Simulation summary

With HSEsol, we obtain for AgScBr4 (space group Cmmm) a total magnetic moment of 0.00 μB per formula unit. With vdW-DF3-opt2, we obtain for NdRhCl (space group R-3m) (remark: 4f moments left out) a magnetic moment per formula unit of 0.00 μB. Calculations on SrYSb (space group I4/mmm) with r2SCAN+rVV10 (remark: the magnetic order is undecided) yield a total magnetic moment of 0.8 μB per formula unit. With DFT-r2SCAN, we obtain for LuSn3 (space group Cmcm) a magnetic moment of 0.00 μB per formula unit. With N12, we obtain for FeRh3Al2 (space group P4/mmm) a total magnetic moment of 3.97 μB/formula unit. With DFT-r2SCAN, we obtain for Li2NiGe3 (space group P6_3/mmc) a magnetic moment of 0.00 μB per formula unit. Calculations on GdPtCu3Zn (space group P-6m2) with DFT-r2SCAN yield a total magnetic moment per formula unit of 0.00 μB. Calculations on NbWMn4 (space group F-43m) with DFT-r2SCAN yield a magnetic moment of 0.00 μB/formula unit. With r2SCAN+rVV10, we obtain for Cu3As2 (space group P-42_1m) a magnetic moment of 0.00 μB per formula unit. Calculations on K21Sm5Th3Sb16 (space group R3) with r2SCAN+rVV10 (remark: 4f moments left out) yield a total spin moment per formula unit of 0.00 μB. With DFT-r2SCAN, we obtain for Li2Pb3PaS6 (space group C2/m) a magnetic moment of 1.00 μB/formula unit. Calculations on Rb2CoAs2O7 (space group P-42_1m) with r2SCAN+U yield a magnetic moment of 0.00 μB per formula unit. Calculations on Hf2MnTe4 (space group C2/m) with DFT-HSE06 (remark: another spin order may be lower) yield a magnetic moment of 4.1 μB per formula unit. Calculations on VNbSe4 (space group P2_1/c) with DFT-PBEsol (remark: another spin order may be lower) yield a magnetic moment of 1.54 μB per formula unit. Calculations on alpha-As2Te3 (space group C2/m) with r2SCAN+rVV10 yield a magnetic moment of 0.00 μB per formula unit. With DFT-r2SCAN, we obtain for Sc3FeRu4 (space group P4/mmm) a total magnetic moment of 0.00 μB per formula unit.